GdPd2Au3 (space group Imm2) | DFT (r2SCAN) | formation energy -0.63 eV/atom
silver tin chloride (AgSnCl3) (space group R-3) | DFT-PBEsol | formation energy -0.79 eV/atom
YMgAu2 intermetallic (space group Fm-3m) | DFT (r2SCAN) | formation energy -0.81 eV/atom
BaSnGePN5 (space group P2_12_12_1) | r2SCAN+rVV10 | formation energy -0.63 eV/atom
Sr3As2P (space group P-62m) | hybrid DFT (HSE06) | formation energy -1.20 eV/atom
BaCdGa2Al (space group I-4m2) | DFT (LDA) | formation energy -0.41 eV/atom
SnTiSe4 (space group P-42c) | vdW-DF2 (remark: doubtful: it includes the strain energy of another functional's geometry) | formation energy -0.58 eV/atom
erbium aluminum carbide (Er3AlC) (space group Pm-3m) | DFT (r2SCAN) | formation energy -0.57 eV/atom
BaSr2CaZn intermetallic (space group P4/mmm) | DFT (r2SCAN) | formation energy -0.03 eV/atom
strontium rhodium gold nitride (Sr2RhAuN) (space group P4/mmm) | DFT (r2SCAN) | formation energy -0.75 eV/atom
rubidium beryllium chloride (RbBeCl3) (space group Cmc2_1) | PBEsol+D3(BJ) (remark: doubtful: it includes the strain energy of another functional's geometry) | formation energy -1.81 eV/atom
CuSbTe (space group C2/m) | r2SCAN+rVV10 | formation energy 0.03 eV/atom